DFT results

PBEsol gives BaCaPF (space group P4/nmm) a lowest optical phonon at the zone centre (negative if imaginary) of 43.77 cm⁻¹, a mean electronic relative permittivity of 5.398 and a long-wavelength refractive index (mean over directions) of 2.323.
HSE06 gives MnPbO3 (space group R-3) (remark: doubtful: it relaxed to a cell whose proportions differ from the given one's by over 8%) a lowest optical phonon at the zone centre (negative if imaginary) of 84.28 cm⁻¹.
LDA predicts that CsIO3 (space group R3m) (on the lattice of RbIO3) has a lowest optical phonon at the zone centre (negative if imaginary) of 116.7 cm⁻¹.
r2SCAN predicts that SiO2 (space group P21/c) (+1.5% equibiaxial strain in (100), other strain components zero) has a lowest optical phonon at the zone centre (negative if imaginary) of 27.50 cm⁻¹, a mean electronic relative permittivity of 2.149 and a long-wavelength refractive index (mean over directions) of 1.466. Measurements on unstrained SiO2 (amorphous) find an electronic permittivity of 2.13. Measurements on unstrained SiO2 (quartz, P3121) find a refractive index of 1.553 (at 589.3 nm, 293 K).
HSE06 gives WRh2 (space group Immm) a lowest optical phonon at the zone centre (negative if imaginary) of 117.4 cm⁻¹.
SevenNet-0 (machine-learned potential) predicts that Ba5Sb2OTe (space group P4/mmm) has a lowest optical phonon at the zone centre (negative if imaginary) of -105.9 cm⁻¹.
PET-OMAD-S (machine-learned potential) gives In4CdS3 (space group P2/c) a lowest optical phonon at the zone centre (negative if imaginary) of 33.92 cm⁻¹.
PBEsol predicts that Ni2AuCu3 (space group P4/mmm) has a lowest optical phonon at the zone centre (negative if imaginary) of 99.16 cm⁻¹.
PBEsol predicts that InAl3N2As2 (space group P3m1) has a lowest optical phonon at the zone centre (negative if imaginary) of 50.41 cm⁻¹.
PET-OMAD-S (machine-learned potential) predicts that PdSn2 (space group Fm-3m) (-1.5% uniaxial strain parallel to [001]) has a lowest optical phonon at the zone centre (negative if imaginary) of 127.3 cm⁻¹.
HSE06 predicts that ordered ScAl0.5In0.5 (space group Fm-3m) has a lowest optical phonon at the zone centre (negative if imaginary) of 172.8 cm⁻¹.
rev-vdW-DF2 predicts that LiSeSbS (space group Pm) has a lowest optical phonon at the zone centre (negative if imaginary) of 65.24 cm⁻¹.